DFT results

formula  space group  system  functional  remark  result
Ca2ZnFeO6  R-3, No. 148  -  DFT-HSE06  -  calculated energy gap 0.00 eV
Cr9Te16  P-3m1, No. 164  -  r²SCAN+rVV10  -  exfoliation energy per unit area 28.6 meV Å⁻²; exfoliation energy E_exf (dispersion term omitted) 10.7 meV Å⁻²
orthorhombic BaGeO3  -  point defect K_Ba  DD-RSH-CAM  -  E(+/0) - E_VBM 1.94 eV; E_CBM - E(+/0) 5.69 eV; E(0/−) - E_VBM 2.56 eV; E_CBM - E(0/−) 5.07 eV
Cd3Zn3S2Te4  Cm, No. 8  -  DFT-HSE06  -  shortest S–neighbor distance in the first coordination shell 2.383 Å; maximum first-shell bond length around sulfur 2.656 Å
Au2(SeO3)2(SeO4)  Cmc2_1, No. 36  -  DFT-r2SCAN  -  powder SHG coefficient 2.72 pm/V; maximum second-order NLO coefficient d for co-polarized fundamental and SH waves 3.44 pm/V; Miller's delta 0.072 pm/V
Na2ZrSb2Se6  C2/m  -  r²SCAN+rVV10  -  formation energy -0.96 eV/atom
ZrNi2Al3  P6/mmm  -  DFT-r2SCAN  metallic, and in good metals electrons carry most of the heat  K/μ 1.48; speed of sound (longitudinal) 7.15 km/s; shear-wave speed cs 4.27 km/s; average sound velocity 4.72 km/s; θ_Debye 575 K; minimum phonon thermal conductivity 1.5 W/m-K
Sn5Se4  P2_1/c, No. 14  (001) surface plane, Sn termination above Se, from the bulk band edges  r²SCAN+rVV10  -  surface ionization energy 4.84 eV
W(111) (Pm-3n) deposited on Sb2Te3(0001) (R-3m)  -  -  r²SCAN+rVV10  this method failed a lab check: work of separation  separation work 2.95 J m-2
Ag(111)/Sc2Si2O7(110) interface  -  -  r²SCAN+rVV10 with HSE06 band edges  -  φBn 1.87 eV
HfSnO4  P2_1/m, No. 11  -  DFT-PBEsol  -  B0 163 GPa
CaMg4Zn2  Cmmm, No. 65  -  DFT-r2SCAN  -  second-order elastic constant C44 31.8 GPa; second-order elastic constant C55 39.1 GPa; second-order elastic constant C66 34.1 GPa
amorphous Si56Al24B20 oxynitride with 49% N  -  -  r²SCAN+rVV10  a learned potential made the glass  ⟨Z*⟩ of Al 2.72 e; ⟨Z*⟩ of B 2.03 e; ⟨Z*⟩ of N -2.17 e; ⟨Z*⟩ of O -1.84 e; ⟨Z*⟩ of Si 3.19 e
AlSnIrO6  P-31c, No. 163  -  DFT-r2SCAN  -  total magnetic moment per atom 0.00 μB per atom
ordered LaIn0.5Ga0.5  Fm-3m, No. 225  -  DFT-r2SCAN  -  volume per atom 29.0 Å³/atom
Mn2InGaO6  R3, No. 146  -  r²SCAN+U  -  Nv at 300 K 1e+20 cm⁻³; ΔE to next VB (same spin) 0.24 eV; separation of the valence-band edges of the two spin channels 1.88 eV
InGa2As3  Cc  at 600 K  r²SCAN+rVV10  -  lattice thermal conductivity along the a axis within a single 100 nm grain 4.1 W/m-K; intragrain lattice thermal conductivity along b for a grain size of 100 nm 3.6 W/m-K; κL along c in a single 100 nm grain 3.9 W/m-K
vacancy-ordered double perovskite Cs2TeBr6  -  [001] axis strained by +1.5%, remaining dimensions unchanged  DFT-PBEsol  doubtful  hole effective mass mh* harmonically averaged over directions 1.494 m_e
KV4O10  Cmcm, No. 63  -  r²SCAN+D4  -  V spin moment 0.24 μ_B
Al2Zr2TeSe  P4mm, No. 99  (110) plane strained biaxially by +2%  DFT-PBEsol  -  volume per atom 21.6 Å³/atom
ZnPtIrO6  P-31c  at 600 K  DFT-r2SCAN  -  lattice thermal conductivity along the a axis within a single 100 nm grain 3.0 W/m-K; intragrain lattice thermal conductivity along b for a grain size of 100 nm 3.0 W/m-K; κL along c in a single 100 nm grain 1.6 W/m-K
LiHgZn2F8  Cmmm, No. 65  -  DFT-r2SCAN  -  magnitude of ms(Hg) with SOC 0.28 μ_B
Pd2B  Pnnm, No. 58  (010) surface plane, Pd termination above B  DFT-r2SCAN  -  surface relaxation Δz of the outer Pd atoms (relative to the slab center, outward positive) -0.21 Å
LiAlI4  I-4, No. 82  -  r²SCAN+rVV10  -  shear elastic modulus 5.4 GPa; Young's modulus E 13.7 GPa; Poisson's ratio 0.27; ρ_calc 3.91 g/cm3; bulk modulus −V(∂P/∂V) 9.5 GPa; AU 1.7